Simulation summary

Compound & Space group & System & Method & Result \\
\hline
ecandrewsite (ZnTiO$_3$) & - & - & PBE0 & average volume per atom 10.3 Å3/atom \\
Y$_2$Ni$_3$Si$_5$ (101) & Ibam, no. 72 & Ni termination above Si & r²SCAN & tensile surface stress τ averaged over in-plane directions 1.5 N/m \\
Ni$_3$N (0001)/cubic TaN (100) junction, lattice match 2 & - & - & r2SCAN+rVV10 & interfacial work of separation 3.55 J/m²; shortest film–substrate distance 2.42 Å; work function difference (Ni$_3$N minus TaN) 2.34 eV \\
tetradymite (Bi$_2$Te$_2$S) & R$\bar{3}$m, no. 166 & hydrogen interstitial (H$_\text{i}$), in the growth that favours it most & r2SCAN+rVV10 with HSE06 band edges & defect formation energy of the +1 charge state for E$_F$ at the valence band edge 0.98 eV; defect formation energy of the 0 charge state for E$_F$ at the valence band edge 1.76 eV; defect formation energy of the -1 charge state for E$_F$ at the valence band edge 2.80 eV \\